Calculated properties

| compound | space group | system | functional | ΔEf [eV] |
|---|---|---|---|---|
| BrCl3Fr | P1 | neutral missing chlorine atom (site 1 of 6), 30-atom cell, from the pure elements | r2SCAN meta-GGA | 1.13 |